Formula  Space group  Theory  Result
LiBaCrF$_{6}$  P2$_{1}$/c  r²SCAN+U  single-crystal elastic constant C44 26.5 GPa; single-crystal elastic constant C55 30.2 GPa; single-crystal elastic constant C66 27.4 GPa; single-crystal elastic constant C15 -1.7 GPa; single-crystal elastic constant C25 0.6 GPa; single-crystal elastic constant C35 -8.9 GPa
CaTi(BO$_{3}$)$_{2}$  R-3  r2SCAN  single-crystal elastic constant C15 -16.8 GPa
C$_{6}$H$_{4}$Br$_{2}$S  P2$_{1}$/c  r²SCAN+rVV10  single-crystal elastic constant C46 -1.8 GPa
CsPdF$_{6}$  R-3m  r2SCAN  single-crystal elastic constant C11 32.3 GPa; single-crystal elastic constant C12 16.5 GPa; single-crystal elastic constant C13 5.9 GPa; single-crystal elastic constant C33 34.8 GPa; single-crystal elastic constant C44 0.4 GPa; single-crystal elastic constant C14 -0.6 GPa
MgMn$_{2}$WO$_{6}$  P2$_{1}$/c  r²SCAN+U  single-crystal elastic constant C46 1.8 GPa
RbMoCl6  Cm  r²SCAN+U+rVV10  single-crystal elastic constant C11 25.4 GPa; single-crystal elastic constant C12 8.1 GPa; single-crystal elastic constant C13 7.3 GPa; single-crystal elastic constant C22 15.2 GPa; single-crystal elastic constant C23 13.1 GPa; single-crystal elastic constant C33 24.4 GPa
AgCrTeF$_{2}$  P4/mmm  r2SCAN  single-crystal elastic constant C11 226 GPa; single-crystal elastic constant C12 82.2 GPa; single-crystal elastic constant C13 17.4 GPa; single-crystal elastic constant C33 80.7 GPa; single-crystal elastic constant C44 15.2 GPa; single-crystal elastic constant C66 52.6 GPa
Y$_{4}$C$_{2}$P  Cmcm  r2SCAN  single-crystal elastic constant C44 55.0 GPa; single-crystal elastic constant C55 68.3 GPa; single-crystal elastic constant C66 82.1 GPa
Sr2YBiO6  P21/c  r2SCAN  single-crystal elastic constant C44 72.0 GPa; single-crystal elastic constant C55 62.2 GPa; single-crystal elastic constant C66 76.3 GPa; single-crystal elastic constant C15 -0.5 GPa; single-crystal elastic constant C25 4.4 GPa; single-crystal elastic constant C35 -5.7 GPa
SrMg$_{11}$Pd  C2/m  r2SCAN  single-crystal elastic constant C11 66.5 GPa; single-crystal elastic constant C12 28.1 GPa; single-crystal elastic constant C13 25.2 GPa; single-crystal elastic constant C22 64.3 GPa; single-crystal elastic constant C23 33.6 GPa; single-crystal elastic constant C33 62.1 GPa
Hf2ON2  P1  r2SCAN  single-crystal elastic constant C45 8.5 GPa; single-crystal elastic constant C46 0.8 GPa; single-crystal elastic constant C56 -0.2 GPa
Ta$_{3}$Cr$_{8}$In  P3m1  r2SCAN  single-crystal elastic constant C11 375 GPa; single-crystal elastic constant C12 176 GPa; single-crystal elastic constant C13 165 GPa; single-crystal elastic constant C33 388 GPa; single-crystal elastic constant C44 75.1 GPa; single-crystal elastic constant C14 2.6 GPa
SrS2O6  R3  r²SCAN+rVV10  single-crystal elastic constant C15 0.8 GPa
Ca4Ni3Ga  Pmm2  r2SCAN  single-crystal elastic constant C11 84.2 GPa; single-crystal elastic constant C12 28.0 GPa; single-crystal elastic constant C13 33.5 GPa; single-crystal elastic constant C22 65.6 GPa; single-crystal elastic constant C23 34.4 GPa; single-crystal elastic constant C33 58.4 GPa
C10H10BaO8S2  C2/c  r²SCAN+rVV10  single-crystal elastic constant C44 23.1 GPa; single-crystal elastic constant C55 13.8 GPa; single-crystal elastic constant C66 11.5 GPa; single-crystal elastic constant C15 11.5 GPa; single-crystal elastic constant C25 3.9 GPa; single-crystal elastic constant C35 -0.5 GPa
MnCrV4O12  P1  r²SCAN+U  single-crystal elastic constant C24 2.8 GPa; single-crystal elastic constant C25 -5.0 GPa; single-crystal elastic constant C26 16.2 GPa; single-crystal elastic constant C34 2.1 GPa; single-crystal elastic constant C35 13.1 GPa; single-crystal elastic constant C36 -5.1 GPa